DFT results

r2SCAN + spin-orbit coupling gives p-type carriers in PbZrO3 [R-3] a maximum PF/τ at 300 K of 6.3 ×10¹⁰ W/(m K² s), a maximum PF/τ at 600 K of 16 ×10¹⁰ W/(m K² s) and a maximum PF/τ at 900 K of 24 ×10¹⁰ W/(m K² s). r2SCAN + spin-orbit coupling predicts that n-type conduction in LiSrAl3N4 [P-1] has a max. power factor/τ (Seebeck magnitude ≥ 100 μV/K, T = 300 K) of 11 ×10¹⁰ W/(m K² s). HSE06 + spin-orbit coupling predicts that n-type conduction in weberite-type La3TaO7 has a maximum PF/τ at 300 K of 17 ×10¹⁰ W/(m K² s), a maximum PF/τ at 600 K of 26 ×10¹⁰ W/(m K² s) and a maximum PF/τ at 900 K of 32 ×10¹⁰ W/(m K² s). HSE06 + spin-orbit coupling predicts that n-type conduction in Ga3AlP4 [P-43m] has a max. power factor/τ (Seebeck magnitude ≥ 100 μV/K, T = 600 K) of 39 ×10¹⁰ W/(m K² s). r2SCAN + spin-orbit coupling gives electrons in SrTi2O5 [C2] a maximum PF/τ at 300 K of 4.8 ×10¹⁰ W/(m K² s), a maximum PF/τ at 600 K of 12 ×10¹⁰ W/(m K² s) and a maximum PF/τ at 900 K of 19 ×10¹⁰ W/(m K² s). HSE06 + spin-orbit coupling predicts that holes in AgAlP2Se6 [C2] has a maximum PF/τ at 300 K of 13 ×10¹⁰ W/(m K² s), a maximum PF/τ at 600 K of 23 ×10¹⁰ W/(m K² s) and a maximum PF/τ at 900 K of 28 ×10¹⁰ W/(m K² s). r2SCAN + spin-orbit coupling gives electrons in Pd2P2O7 [C2/c] (remark: The undoped crystal's own electrons and holes change the coefficient by 10 μV/K or more up to 10¹⁸ per cm³ at 900 K, and the second set's often at heavier doping and lower temperature too. Those values hang on the gap, and on giving electrons and holes the same relaxation time. r2SCAN usually makes a gap too narrow. HSE06 gives these bands a gap of 2.85 eV) a max. power factor/τ (Seebeck magnitude ≥ 100 μV/K, T = 300 K) of 12 ×10¹⁰ W/(m K² s). HSE06 + spin-orbit coupling gives electrons in CaSeO4 [Cmce] a maximum PF/τ at 300 K of 3.0 ×10¹⁰ W/(m K² s), a maximum PF/τ at 600 K of 8.3 ×10¹⁰ W/(m K² s) and a maximum PF/τ at 900 K of 15 ×10¹⁰ W/(m K² s). r2SCAN + spin-orbit coupling predicts that n-type conduction in pyrite-type ZnSe2 (remark: The undoped crystal's own electrons and holes change the coefficient by 10 μV/K or more up to 10¹⁸ per cm³ at 900 K, and the second set's often at heavier doping and lower temperature too. Those values hang on the gap, and on giving electrons and holes the same relaxation time. r2SCAN usually makes a gap too narrow. HSE06 gives these bands a gap of 1.64 eV) has a maximum PF/τ at 300 K of 21 ×10¹⁰ W/(m K² s), a maximum PF/τ at 600 K of 48 ×10¹⁰ W/(m K² s) and a maximum PF/τ at 900 K of 65 ×10¹⁰ W/(m K² s). r2SCAN + spin-orbit coupling predicts that n-type conduction in Cr2ZrO8 [P-3m1] has a maximum PF/τ at 300 K of 13 ×10¹⁰ W/(m K² s), a maximum PF/τ at 600 K of 34 ×10¹⁰ W/(m K² s) and a maximum PF/τ at 900 K of 49 ×10¹⁰ W/(m K² s). HSE06 + spin-orbit coupling predicts that n-type conduction in La3Zn3Ge2SbO14 [P321] has a maximum PF/τ at 300 K of 2.7 ×10¹⁰ W/(m K² s), a maximum PF/τ at 600 K of 7.4 ×10¹⁰ W/(m K² s) and a maximum PF/τ at 900 K of 13 ×10¹⁰ W/(m K² s). HSE06 + spin-orbit coupling gives n-type conduction in K3ScSi2O7 [P63/mmc] a maximum PF/τ at 300 K of 3.2 ×10¹⁰ W/(m K² s) and a maximum PF/τ at 600 K of 8.8 ×10¹⁰ W/(m K² s). r2SCAN + spin-orbit coupling gives p-type carriers in Ba2InGaS5 [Cmc21] a maximum PF/τ at 300 K of 4.7 ×10¹⁰ W/(m K² s), a maximum PF/τ at 600 K of 10 ×10¹⁰ W/(m K² s) and a maximum PF/τ at 900 K of 16 ×10¹⁰ W/(m K² s). HSE06 + spin-orbit coupling gives n-type conduction in Y6PdBr10 [P-1] a maximum PF/τ at 300 K of 11 ×10¹⁰ W/(m K² s), a maximum PF/τ at 600 K of 25 ×10¹⁰ W/(m K² s) and a maximum PF/τ at 900 K of 34 ×10¹⁰ W/(m K² s). HSE06 + spin-orbit coupling predicts that n-type conduction in LaAgO2 [P63/mmc] has a maximum PF/τ at 300 K of 16 ×10¹⁰ W/(m K² s), a maximum PF/τ at 600 K of 37 ×10¹⁰ W/(m K² s) and a maximum PF/τ at 900 K of 54 ×10¹⁰ W/(m K² s). r2SCAN + spin-orbit coupling predicts that electrons in La2NCl3 [Ibam] has a maximum PF/τ at 300 K of 12 ×10¹⁰ W/(m K² s), a maximum PF/τ at 600 K of 21 ×10¹⁰ W/(m K² s) and a maximum PF/τ at 900 K of 22 ×10¹⁰ W/(m K² s). r2SCAN + spin-orbit coupling gives p-type carriers in KBa4Sb3O [I4/mcm] (remark: The undoped crystal's own electrons and holes change the coefficient by 10 μV/K or more up to 10¹⁸ per cm³ at 900 K, and the second set's often at heavier doping and lower temperature too. Those values hang on the gap, and on giving electrons and holes the same relaxation time. r2SCAN usually makes a gap too narrow. HSE06 gives these bands a gap of 1.59 eV) a maximum PF/τ at 300 K of 12 ×10¹⁰ W/(m K² s), a maximum PF/τ at 600 K of 13 ×10¹⁰ W/(m K² s) and a maximum PF/τ at 900 K of 13 ×10¹⁰ W/(m K² s). r2SCAN + spin-orbit coupling predicts that p-type carriers in ScCu4In [F-43m] (remark: The undoped crystal's own electrons and holes change the coefficient by 10 μV/K or more up to 10²¹ per cm³ at 300 K, up to 10²¹ at 600 K and up to 10²¹ at 900 K, and the second set's often at heavier doping and lower temperature too. Those values hang on the overlap, and on giving electrons and holes the same relaxation time. r2SCAN can close a real gap. HSE06 gives these bands no gap) has a maximum PF/τ at 300 K of 14 ×10¹⁰ W/(m K² s), a maximum PF/τ at 600 K of 48 ×10¹⁰ W/(m K² s) and a maximum PF/τ at 900 K of 73 ×10¹⁰ W/(m K² s). HSE06 + spin-orbit coupling predicts that electrons in cubic GeTe [Fm-3m] has a max. power factor/τ (Seebeck magnitude ≥ 100 μV/K, T = 300 K) of 35 ×10¹⁰ W/(m K² s). r2SCAN + spin-orbit coupling predicts that n-type conduction in AlOCl [Pmmn] has a maximum PF/τ at 300 K of 2.6 ×10¹⁰ W/(m K² s), a maximum PF/τ at 600 K of 7.2 ×10¹⁰ W/(m K² s) and a maximum PF/τ at 900 K of 13 ×10¹⁰ W/(m K² s). HSE06 + spin-orbit coupling gives n-type conduction in Ba3MgPtO6 [R-3c] (remark: The electrons are so heavy that they may hop rather than move in bands, which the calculation assumes) a maximum PF/τ at 300 K of 12 ×10¹⁰ W/(m K² s), a maximum PF/τ at 600 K of 14 ×10¹⁰ W/(m K² s) and a maximum PF/τ at 900 K of 13 ×10¹⁰ W/(m K² s). HSE06 + spin-orbit coupling predicts that electrons in K2UO4 [I4/mmm] has a maximum PF/τ at 300 K of 7.9 ×10¹⁰ W/(m K² s), a maximum PF/τ at 600 K of 15 ×10¹⁰ W/(m K² s) and a maximum PF/τ at 900 K of 23 ×10¹⁰ W/(m K² s). HSE06 + spin-orbit coupling gives electrons in La2ScRhO6 [P21/c] a maximum PF/τ at 300 K of 24 ×10¹⁰ W/(m K² s), a maximum PF/τ at 600 K of 51 ×10¹⁰ W/(m K² s) and a maximum PF/τ at 900 K of 69 ×10¹⁰ W/(m K² s). r2SCAN + spin-orbit coupling gives electrons in rhombohedral BiI3 [R-3] a maximum PF/τ at 300 K of 6.1 ×10¹⁰ W/(m K² s), a maximum PF/τ at 600 K of 13 ×10¹⁰ W/(m K² s) and a maximum PF/τ at 900 K of 18 ×10¹⁰ W/(m K² s).